{"compound": "Ba₂CdO₆Se", "space_group": "Fm3̄m", "method": "PBEsol", "volume of the unit cell (Z = 4) [Å³]": 541.4, "volume per atom [Å³]": 13.53}
{"compound": "CrCuSe₄Sn", "space_group": "Imma", "method": "PBEsol", "volume of the unit cell (Z = 4) [Å³]": 600.8}
{"compound": "Ge₂Te₃", "space_group": "R3̄m", "method": "SevenNet-l3i5 (machine-learned potential)", "volume of the unit cell (hexagonal axes) [Å³]": 420.6, "number of formula units Z": 3}
{"compound": "Cl₄PdSr", "space_group": "I4/mcm", "method": "PET-OMat-S+D3(BJ) (machine-learned potential)", "volume of the unit cell (Z = 4) [Å³]": 603.9}
{"compound": "Fe₃NiP₂", "space_group": "Pmn2₁", "method": "MACE-MPA-0 (machine-learned potential)", "volume of the unit cell (12 atoms) [Å³]": 130.1}
{"compound": "NiPtTa₄", "space_group": "P4/mcc", "method": "EAM (force field)", "volume of the unit cell [Å³]": 198.7, "number of formula units Z": 2, "volume per atom [Å³]": 16.56}
{"compound": "GaNi₄Sc₅", "space_group": "P4/mmm", "method": "PET-OMat-S (machine-learned potential)", "volume of the unit cell [Å³]": 164.9, "number of formula units Z": 1}
{"compound": "GaTi3N4", "space_group": "P-6m2", "method": "r2SCAN", "volume of the unit cell [Å³]": 403.2, "number of atoms in the cell": 40}
{"compound": "α-sodium aluminate", "method": "HSE06", "volume of the unit cell (hexagonal axes, 12 atoms) [Å³]": 112.7}
{"compound": "NiO₄Os", "space_group": "Cmcm", "method": "r2SCAN", "volume of the unit cell (Z = 4) [Å³]": 298.6}
{"compound": "CGe₂Si₃", "space_group": "I4̄m2", "method": "PBEsol", "volume of the unit cell [Å³]": 211.5, "number of formula units Z": 2, "volume per atom [Å³]": 17.63}
{"compound": "CsI₄Sb", "space_group": "Cmmm", "method": "r2SCAN", "volume of the unit cell [Å³]": 657.6, "number of formula units Z": 2}
{"compound": "AuTa", "space_group": "P4/mmm", "method": "PBE", "volume of the unit cell (Z = 1) [Å³]": 35.04}
{"compound": "Cd3PbS2Te2", "space_group": "Pm", "method": "PBEsol", "volume of the unit cell (Z = 1) [Å³]": 238.5, "volume per atom [Å³]": 29.81}
{"compound": "Ti3Rh2Pt2", "space_group": "C2/m", "method": "r2SCAN", "volume of the unit cell (14 atoms) [Å³]": 210.6, "volume per atom [Å³]": 15.05}
{"compound": "Al₂P₂SZn", "space_group": "Pmn2₁", "method": "r2SCAN", "volume of the unit cell [Å³]": 242.4, "number of atoms in the cell": 12, "volume per atom [Å³]": 20.20}
{"compound": "At₄CsRb₂Tl", "space_group": "P4/mmm", "method": "r2SCAN+rVV10", "volume of the unit cell (8 atoms) [Å³]": 355.4}
{"compound": "Ruddlesden–Popper Sr3Ti2O7", "space_group": "I4/mmm", "method": "rev-vdW-DF2", "volume of the unit cell (Z = 2) [Å³]": 310.6}
{"compound": "BC₂Ti₂V", "space_group": "Cmcm", "method": "r2SCAN", "volume of the unit cell (Z = 4) [Å³]": 236.9}
{"compound": "InOSc₃", "space_group": "Pm3̄m", "method": "PBEsol", "volume of the unit cell [Å³]": 85.00, "number of atoms in the cell": 5}
{"compound": "BaBeSi", "space_group": "Pnma", "method": "PBEsol", "volume of the unit cell (12 atoms) [Å³]": 293.7}
{"compound": "W2SiGe", "space_group": "P2/m", "method": "OFR2", "volume of the unit cell (4 atoms) [Å³]": 59.43}
{"compound": "CN₂Ta₆", "space_group": "P312", "method": "BLYP", "volume of the unit cell [Å³]": 126.4, "number of formula units Z": 1}
{"compound": "CaGeO₆Se", "space_group": "P312", "method": "r2SCAN+D3(BJ)", "volume of the unit cell [Å³]": 103.3, "number of formula units Z": 1}
{"compound": "Mo₂Rh₅W", "space_group": "Amm2", "method": "r2SCAN", "volume of the unit cell (Z = 2) [Å³]": 228.3}
{"compound": "Th₃N₄ (thorium(IV) nitride)", "space_group": "R3̄m", "method": "SCAN", "volume of the unit cell (hexagonal axes) [Å³]": 354.5, "number of atoms in the cell": 21, "volume per atom [Å³]": 16.88}
{"compound": "BiCd₂ClI₂Mg", "space_group": "Pm", "method": "r2SCAN+SOC", "volume of the unit cell (7 atoms) [Å³]": 274.9}
{"compound": "IrTeBr", "space_group": "C2/m", "method": "rev-vdW-DF2", "volume of the unit cell [Å³]": 301.9, "number of atoms in the cell": 12, "volume per atom [Å³]": 25.16}
{"compound": "HfMoN₂", "space_group": "P6̄m2", "method": "PBE", "volume of the unit cell (Z = 1) [Å³]": 44.16}
{"compound": "Ge₈Si₅Zr₃", "space_group": "Pmm2", "method": "PW91", "volume of the unit cell [Å³]": 389.5, "number of formula units Z": 1}
{"compound": "CoIrNiPdSi₂", "space_group": "Pmm2", "method": "SevenNet-l3i5 (machine-learned potential)", "volume of the unit cell [Å³]": 75.81, "number of atoms in the cell": 6}
{"compound": "CGeSnTa", "space_group": "R3m", "method": "rVV10", "volume of the unit cell (hexagonal axes, Z = 3) [Å³]": 248.2}